We ran r2SCAN+U on Mn5SnO8 (C2) and found that its calculated direct gap Eg^dir is 0.54 eV and its calculated band gap with SOC is 0.44 eV.